DFT results

Task: estimate the r2SCAN result for a neutral O vacancy in orthorhombic barium indium oxide Ba2In2O5 (Ima2) (site 8c at 0.14 0.05 0.47, O-rich).
Answer: unrelaxed defect formation energy 3.80 eV and net moment change 0.0 Bohr magnetons

Q: What does r²SCAN shifted to the HSE06 gap give for orthorhombic Nd6N3S4Br (Pnma) (remark: 4f levels left out)?
A: The calculated energy difference ΔE (absorption onset minus band gap) is 0.38 eV, the photon energy at which the direct absorption coefficient reaches 10 μm⁻¹ is 3.48 eV, the α_dir(589 nm) is 0.00 per μm and the ideal solar conversion efficiency of a 0.5 micron thick PV cell without phonon-assisted absorption is 10.2 %.

Q: What does r²SCAN+rVV10 give for monoclinic tantalum tungsten selenide Ta3WSe8 (Cm)?
A: The d ln M/d ln V is 0.68 and the bulk modulus (K) is 37.8 GPa.

Q: What does r²SCAN shifted to the HSE06 gap give for orthorhombic calcium magnesium sulfide CaMgS2 (Cmcm)?
A: The photon energy at which the direct absorption coefficient reaches 1 μm⁻¹ is 4.32 eV, the calculated energy difference ΔE (absorption onset minus band gap) is 0.32 eV, the photon energy at which the direct absorption coefficient reaches 10 μm⁻¹ is 4.80 eV, the α_dir(589 nm) is 0.00 per μm and the ideal solar conversion efficiency of a 0.5 micron thick PV cell without phonon-assisted absorption is 0.0 %.

Task: estimate the PBEsol result for the (1 1 0) face of tetragonal Zr3Fe2Cu intermetallic (P4/mmm) (8.8 Å film).
Answer: surface energy σ 1.86 J m-2

Q: What does r2SCAN give for monoclinic AuZn2Ga8 intermetallic (C2/m)?
A: The average net Bader charge per Au atom is -0.95 e, the average net Bader charge per Zn atom is 0.23 e and the average net Bader charge per Ga atom is 0.06 e.

Task: estimate the PBEsol result for cubic LiNiAl2 intermetallic (Fm-3m).
Answer: electron-phonon coupling constant λ 0.223 and mean free path of electrons at 300 K 21.67 nm

Q: What does HSE06 give for a Ge atom occupying a Ga lattice site next to a S atom occupying a N lattice site in wurtzite GaN (P63mc)?
A: The total magnetic moment in charge state +2 is 0 Bohr magnetons.

Q: What does r2SCAN give for L21 Co2TaAl?
A: The elastic modulus c11 is 334 GPa, the elastic modulus c12 is 155 GPa and the elastic modulus c44 is 147 GPa.

Task: estimate the HSE06+D3 result for monoclinic C2H6Hg (P21/c).
Answer: me* 0.94 m₀

Q: What does r²SCAN+rVV10 shifted to the HSE06 gap give for SrYBr5 (P21/m)?
A: The long-wavelength refractive index is 1.89, the high-frequency dielectric constant is 3.57, the optical constant n at 589 nm is 1.93, the static electronic birefringence is 0.025, the birefringence at 589 nm is 0.028 and the Vd is 28.

Q: What does r2SCAN give for orthorhombic LaYPd2 intermetallic (Amm2)?
A: The Im ε_inter at ħω = 0.5 eV is 58, the Im ε_inter at ħω = 0.75 eV is 43, the Im ε_inter at ħω = 1 eV is 22, the Im ε_inter at ħω = 1.25 eV is 13, the Im ε_inter at ħω = 1.5 eV is 14 and the Im ε_inter at ħω = 2 eV is 16.

Q: What does r2SCAN give for orthorhombic Y3Rh3Ga8 intermetallic (Immm)?
A: The a-axis resistivity at 300 K is 54 μΩ·cm, the b-axis resistivity at 300 K is 46 μΩ·cm and the ρ (I ∥ c) at 300 K is 120 μΩ·cm.

Task: estimate the r²SCAN+rVV10 result for a lanthanum chromite (001) [Pnma]/cadmium diphosphide (100) [Pna21] junction.
Answer: interfacial work of separation 1.02 J m-2, shortest interatomic distance across the interface 2.21 angstrom and interface dipole potential step ΔV -0.209 eV

Q: What does MACE-MPA-0 (machine-learned potential) give for trigonal titanium tin oxide TiSn2O6 (P-31m) (on the lattice of ZrSn2O6)?
A: The Hill shear modulus is 78.65 GPa, the polycrystalline Young's modulus (Hill) is 194.5 GPa, the elastic stiffness coefficient c11 is 231.7 GPa, the elastic stiffness coefficient c12 is 93.27 GPa, the elastic stiffness coefficient c13 is 69.73 GPa and the elastic stiffness coefficient c33 is 188.8 GPa.

Q: What does r2SCAN give for tetragonal Zr3Pt12Al intermetallic (P4/mmm)?
A: The per-atom electron population of the occupied Zr(4d) states is 2.9, the band center ε_4d − EF of occupied Zr states is -3.93 eV, the per-atom electron population of the occupied Pt(5d) states is 9.0, the band center ε_5d − EF of occupied Pt states is -3.72 eV, the per-atom electron population of the occupied Al(3p) states is 2.1 and the band center ε_3p − EF of occupied Al states is -5.04 eV.

Task: estimate the r²SCAN+rVV10 result for the monoclinic ordered GeTe0.8Se0.2 (1 1 -1) surface (C2/m) (outermost layer a half-occupied layer of Ge, subsurface Te and, on the other side, outermost layer a half-occupied layer of Ge, subsurface Te, Ge and Se).
Answer: isotropic part of the mean tensile surface stress -0.3 N/m

Q: What does r²SCAN+rVV10 give for amorphous Te49S23Si16Sb12 (remark: a learned potential made the glass)?
A: The specific mass is 4.39 g cm⁻³.

Q: What does r2SCAN give for zircon TbVO4 (at 300 K)?
A: The phonon thermal conductivity in the a direction inside one 100 nm grain is 5.2 W m-1 K-1, the lattice contribution to the thermal conductivity along b within one grain of size 100 nm is 5.2 W m-1 K-1 and the κL along c in a single 100 nm grain is 6.8 W m-1 K-1.

Q: What does HSE06 give for a random substitutional alloy of Al0.111Ga0.889Sb (F-43m)?
A: The calculated Eg is 1.01 eV.

Task: estimate the r²SCAN+U result for the (001) surface of K2NiZr2F12·6H2O (P21/c) (ending in H over 2 F).
Answer: mean of the two principal surface stresses (tension positive) 0.4 N/m

Q: What does LDA give for SiBr2Cl (C2/m) (at 1 GPa)?
A: The softest optical mode frequency at q = 0 (negative if unstable) is 41.84 cm^-1.

Task: estimate the r2SCAN result for orthorhombic VCr3Ni3 intermetallic (Amm2) (remark: the magnetic order is undecided).
Answer: site magnetic moment (max.) 2.50 Bohr magnetons, magnetisation μ0M 0.09 T and magnitude of the spin polarisation P at the Fermi energy 5 %

Task: estimate the r²SCAN+U result for triclinic actinium iron plutonium oxide Ac2FePuO8 (P-1).
Answer: conduction-band density-of-states effective mass 1.8 m₀, conduction band effective density of states Nc at 300 K 6.1e+19 per cm³, E(next same-spin CB) − E(lowest CB) 0.26 eV, opposite-spin CB edge relative to the overall CB minimum 0.25 eV, mh* 6.6 m₀ and hole DOS effective mass 5.2 m₀